With r2SCAN meta-GGA, we obtain for Zr3Pd2PtZn3In3 in Imm2 an energy of formation of -0.6 eV per atom.
Calculations on wolframite-type scandium orthoniobate (at 600 K) with r2SCAN meta-GGA yield a median free path (heat carriers) of 9.0 nm, a median speed (heat carriers) of 3.4 km/s and a median lifetime (heat carriers) of 2.3 ps.
With r2SCAN+rVV10, we obtain for 2H-stannic sulfide an energy above hull of 0.0 meV/atom, a cohesive energy of 3.73 eV/atom, a density of 4.39 g/cm³ and a formation energy with spin-orbit coupling of -0.516 eV/atom. As measured, it has a cohesive energy of 3.49 eV per atom (heats of formation), a density of 4.5 g/cm³ (berndtite, synthetic) and a formation enthalpy of -40 kcal/mol (berndtite).
With r2SCAN+rVV10, we obtain for B2 dysprosium monoantimonide a states at the Fermi level per eV per atom of its element (Dy 5d) of 0.57, a states at the Fermi level per eV per atom of its element (Sb 5s) of 0.011 and a states at the Fermi level per eV per atom of its element (Sb 5p) of 0.31.
Calculations on Mg2Zn3STe4 in R3m with DFT (PBEsol) yield a theoretical smallest direct gap of 1.159 eV.
With r2SCAN meta-GGA, we obtain for Hf2Ta3Ge4 in P21/c a density of states within about 0.4 eV of the Fermi level of 0.344 states/eV per atom.
Calculations on Zr on Tb's site in Tb3CuSiSe7 in P63 with r2SCAN with HSE06 band edges yield a zero phonon line (hole capture at charge 0) of 1.63 eV, a relaxation energy (hole capture at charge 0) of 0.24 eV, a mean phonon energy (hole capture at charge 0) of 20 meV, a lower bound on the Huang Rhys factor (hole capture at charge 0) of 11.9, a classical barrier to nonradiative capture (hole capture at charge 0) of 2.01 eV and an emission peak if radiative (hole capture at charge 0) of 1.39 eV.
With optB88-vdW, we obtain for Na3WO4Cl in P4/nmm an energy of formation of -2.3 eV per atom.
With HSE06 hybrid DFT, we obtain for Cs2KSbBr6 in Fm-3m a theoretical band gap of 3.6 eV.
With r2SCAN+rVV10 and r2SCAN, we obtain for TlSbP2Se6 in P2_1 a largest shear thickness coupling k2 of 3.3 %, a largest clamped film e31f of 0.31 C/m² and a largest harvesting figure of 0.49 GPa.
Calculations on magnesium indium oxide (Mg2In2O5) in R3m (-1.5% uniaxial strain along [0001]) with r2SCAN meta-GGA yield a lowest optical phonon at the zone centre (negative if imaginary) of 67.08 cm⁻¹, a mean electronic relative permittivity of 3.667, a long-wavelength refractive index (mean over directions) of 1.915 and a birefringence (extraordinary less ordinary index) of -0.064.
With r2SCAN+rVV10, we obtain for CsKGeTe3 in P-1 an electrons per atom (filled shells, Cs 5p) of 6.0, a band centre from the valence band top (filled shells, Cs 5p) of -8.10 eV, an electrons per atom (filled shells, K 3p) of 6.0, a band centre from the valence band top (filled shells, K 3p) of -13.67 eV, an electrons per atom (filled shells, Ge 4s) of 1.4 and a band centre from the valence band top (filled shells, Ge 4s) of -8.96 eV.
Calculations on AlSiS3 in P-31m with HSE06 hybrid DFT yield an energy of formation of -0.9 eV per atom.
Calculations on Ba4SiTe2 in I-42d with r2SCAN meta-GGA yield a density of 4.94 g/cm³, an energy above competing phases of 21 meV/atom and a cohesive energy of 3.86 eV/atom.
With r2SCAN meta-GGA, we obtain for substitutional C on the O site (next to 2 Ni and 1 W) in wolframite nickel tungsten oxide (1 in 16) (remark: not the ground state) a net spin moment of the cell of 8 μB and a largest spin moment on one atom of 1.678 μB.
With ab initio molecular dynamics (r2SCAN, at a learned potential's melting point), we obtain for FeB-type LaCu a volume of the crystal at the calculated melting point, by ab initio dynamics of 25.67 Å³ per atom.
Calculations on barium scandium tungsten oxide (Ba3Sc2WO9) in P-3m1 with r2SCAN meta-GGA yield a gap slope with pressure of -7.6 meV/GPa, a theoretical gap slope with log volume of 1.09 eV, a theoretical least direct gap slope with log volume of 1.33 eV and a hydrostatic bulk modulus of 143 GPa.
Calculations on BaIn2O4 in P21/c with r2SCAN meta-GGA yield an electron mass (along b) of 0.28 m_e, an electron mass (at 12° from a) of 0.29 m_e and an electron mass (at 12° from the normal to the ab plane) of 0.31 m_e.
Calculations on Ge2SbSe3 in P2_1/m with HSE06 hybrid DFT yield a theoretical band gap of 0.0 eV.
Calculations on CsHIF in Cm with r2SCAN+rVV10 yield an electron density of states mass of 0.37 m_e, an effective density of conduction states at 300 K of 5.7e+18 per cm³, a distance to the next conduction band of 0.69 eV, a hole mass of 3.0 m_e, a hole density of states mass of 3.2 m_e and an effective density of valence states at 300 K of 1.4e+20 per cm³.
With r2SCAN meta-GGA, we obtain for cerium nickel phosphide (Ce2Ni7P4) in Pmn2_1 a bulk modulus of 150 GPa.
With HSE06+SOC, we obtain for electrons as charge carriers in silver tin telluride (Ag2SnTe3) in Cmc2_1 a Seebeck coefficient at 300 K (doping 1e+18 per cm³) of -169 μV/K, a Seebeck coefficient at 300 K (doping 1e+19 per cm³) of -62 μV/K, a Seebeck coefficient at 300 K (doping 1e+20 per cm³) of -82 μV/K and a Seebeck coefficient at 300 K (doping 1e+21 per cm³) of -33 μV/K.
Calculations on rubidium sodium plutonium iodide (RbNaPu2I8) in P2/m with r2SCAN+U yield a quadrupole coupling size (Na) of 1.87 MHz and a highest NQR line (Na) of 0.981 MHz.
Calculations on BaRaCaSO6 in F-43m with r2SCAN+D3(BJ) yield a lowest optical phonon at the zone centre (negative if imaginary) of 120.3 cm⁻¹, a mean electronic relative permittivity of 3.906, a long-wavelength refractive index (mean over directions) of 1.976 and a birefringence (extraordinary less ordinary index) of 0.000.
With r2SCAN meta-GGA, we obtain for lanthanum cobalt telluride (La2Co2Te) in P6_3/mmc a states at the Fermi level per eV per atom of its element (La 5d) of 0.55, a states at the Fermi level per eV per atom of its element (La 4f) of 0.034, a states at the Fermi level per eV per atom of its element (Co 3d) of 0.23, a states at the Fermi level per eV per atom of its element (Te 5s) of 0.007 and a states at the Fermi level per eV per atom of its element (Te 5p) of 0.071.
Calculations on MnNiAl2 in P4/mmm with r2SCAN meta-GGA yield a field gradient Vzz (Mn) of 4.14 ×10²¹ V/m², a field gradient's asymmetry (Mn) of 0.00, a quadrupole coupling size (Mn) of 33.0 MHz, a highest NQR line (Mn) of 9.91 MHz, a field gradient Vzz (Ni) of 1.39 ×10²¹ V/m² and a field gradient's asymmetry (Ni) of 0.00.
With r2SCAN meta-GGA, we obtain for the Mn-Pd-Cu compound Mn2Pd3Cu in Pmmm an elastic constant (C11) of 227 GPa, an elastic constant (C12) of 135 GPa, an elastic constant (C13) of 80.3 GPa, an elastic constant (C22) of 196 GPa, an elastic constant (C23) of 136 GPa and an elastic constant (C33) of 235 GPa.
With r2SCAN+U, we obtain for a (10-1)-oriented cobalt pyroborate surface in P-1 (terminated by O over CoB) an outer atoms move out from slab middle (O) of 0.18 Å.
With r2SCAN+rVV10, we obtain for Bi(0001) on Ta-ended Ta2N(10−11) (ε-Fe2N structure) a work of separation of 2.72 J/m², a work of adhesion (at most twice the metal's surface energy) of 0.62 J/m², a contact angle of 0 degrees and a spacing of 1.30 Å.
With r2SCAN+rVV10, we obtain for AgSb2TeSe3 in R-3m a plasma frequency of 1.85 eV, a rms Fermi velocity of 2.90 ×10⁵ m/s, a resistivity times mean free path of 48.6 ×10⁻¹⁶ Ω m², a lowest plasma frequency of 1.83 eV, a highest plasma frequency of 1.86 eV and a resistivity times mean free path along best axis of 45.1 ×10⁻¹⁶ Ω m².
With r2SCAN+rVV10, we obtain for InAlSe2 in C2/c an energy of formation of -0.8 eV per atom.
With r2SCAN+rVV10, we obtain for C2H6Br2S in P2_1/c an electron mass (along c) of 3.3 m_e and an electron mass (along b) of 3.7 m_e.